Crystal	Symmetry	Case	Theory	Result
monoclinic copper molybdenum oxide (CuMoO4)	P21/c	temperature: 300	Boltzmann equation in PET-MAD, on a structure that the potential relaxed and DFT didn't	mean width of the phonons, as a share of their frequency, at 300 K by the Boltzmann equation in a learned potential 10.12 %
monoclinic copper nickel vanadium oxide (CuNiV4O12)	C2	temperature: 300	Boltzmann equation in PET-OMat, on a structure that the potential relaxed and DFT didn't	mean width of the phonons, as a share of their frequency, at 300 K by the Boltzmann equation in a learned potential 4.75 %; share of the lattice thermal conductivity that is tunnelling between modes at 300 K by the Boltzmann equation in a learned potential 24.03 %; share of the heat-carrying phonons' scattering that is by four-phonon collisions at 300 K by the Boltzmann equation in a learned potential 16.2 %; free path beyond which half of the heat is carried at 300 K by the Boltzmann equation in a learned potential 11.2 nm
rhombohedral gadolinium yttrium oxide (Gd3YO6)	R-3	temperature: 300	Boltzmann equation in PET-OMat, on a structure that the potential relaxed and DFT didn't	mean width of the phonons, as a share of their frequency, at 300 K by the Boltzmann equation in a learned potential 2.13 %; share of the lattice thermal conductivity that is tunnelling between modes at 300 K by the Boltzmann equation in a learned potential 5.66 %; share of the heat-carrying phonons' scattering that is by four-phonon collisions at 300 K by the Boltzmann equation in a learned potential 2.9 %; free path beyond which half of the heat is carried at 300 K by the Boltzmann equation in a learned potential 79.4 nm